Task: estimate the PET-OMat-S+D3(BJ) (machine-learned potential) result for CuBi2S3F in P2_1/m (+1% uniaxial strain along [010]).
Answer: elastic strain energy 0.355 meV per atom and uniaxial tensile stress (negative in compression) 0.576 GPa

Q: What does r²SCAN give for Ti2CdI4 in C2/m (-0.8% biaxial strain in the (001) plane)?
A: The elastic strain energy is 0.739 meV per atom and the average in-plane stress (σxx + σyy)/2 (tensile > 0) is -0.294 GPa.

Q: What does GAM give for Sr4Te3 in R-3m (-2.4% uniaxial strain along [1-100], other dimensions held)?
A: The elastic strain energy is 3.955 meV per atom and the uniaxial tensile stress (negative in compression) is -1.023 GPa.

Task: estimate the PET-OMAD-S (machine-learned potential) result for Ge2Sn3 in R3m (+4.5% biaxial strain in the (0001) plane).
Answer: elastic strain energy 32.28 meV per atom and average in-plane stress (σxx + σyy)/2 (tensile > 0) 3.606 GPa

Task: estimate the CHGNet 0.3.0+D3(BJ) (machine-learned potential) result for 2H-SnS2 (+1.6% biaxial strain in the (10-10) plane).
Answer: elastic strain energy 1.809 meV per atom and average in-plane stress (σxx + σyy)/2 (tensile > 0) 0.750 GPa

Q: What does EAM (force field) give for TiAu4 in I4/m (+1.5% uniaxial strain along [100], other dimensions held)?
A: The elastic strain energy is 2.033 meV per atom and the uniaxial tensile stress (negative in compression) is 2.429 GPa.

Q: What does r2SCAN+D4 give for MgZnS2 in Pna2_1 (-0.5% biaxial strain in the (001) plane)?
A: The elastic strain energy is 0.413 meV per atom and the average in-plane stress (σxx + σyy)/2 (tensile > 0) is -0.636 GPa.

Task: estimate the PET-OMat-S (machine-learned potential) result for Nb5CuAl4 in P4/mmm (+1.6% biaxial strain in the (110) plane).
Answer: elastic strain energy 1.313 meV per atom and average in-plane stress (σxx + σyy)/2 (tensile > 0) 0.907 GPa

Q: What does MACE-MPA-0+D3(BJ) (machine-learned potential) give for GdVO4 in P4/nbm (-2% uniaxial strain along [110])?
A: The elastic strain energy is 2.117 meV per atom and the uniaxial tensile stress (negative in compression) is -2.767 GPa.

Q: What does GFN1-xTB (tight binding) give for Ge2Si in I-4m2 (+1.5% shear strain between [001] and [110])?
A: The elastic strain energy is 0.750 meV per atom and the τ is 0.680 GPa.

Q: What does SevenNet-l3i5 (machine-learned potential) give for Mg2SiO4 in Cmc21 (+1.2% biaxial strain in the (001) plane)?
A: The elastic strain energy is 2.499 meV per atom and the average in-plane stress (σxx + σyy)/2 (tensile > 0) is 3.616 GPa.

Q: What does r²SCAN give for tetragonal PbTiO3 in P4mm (+2% uniaxial strain along [100])?
A: The elastic strain energy is 2.041 meV per atom and the uniaxial tensile stress (negative in compression) is 2.494 GPa.

Q: What does r²SCAN give for BeO in I4/m (+3% biaxial strain in the (001) plane)?
A: The elastic strain energy is 16.30 meV per atom and the average in-plane stress (σxx + σyy)/2 (tensile > 0) is 10.75 GPa.

Task: estimate the BEEF-vdW result for Hf2SnS4TeSe in Cm (+2.25% shear strain between [100] and [010]) (remark: doubtful).
Answer: elastic strain energy 0.335 meV per atom

Q: What does PBEsol give for AgHg2GaS4 in I-42m (-1% biaxial strain in the (001) plane)?
A: The elastic strain energy is 0.772 meV per atom and the average in-plane stress (σxx + σyy)/2 (tensile > 0) is -0.540 GPa.

Task: estimate the PBEsol result for orthorhombic inverse perovskite Ca3SiO in Pnma (+1% biaxial strain in the (010) plane).
Answer: elastic strain energy 1.560 meV per atom and average in-plane stress (σxx + σyy)/2 (tensile > 0) 1.363 GPa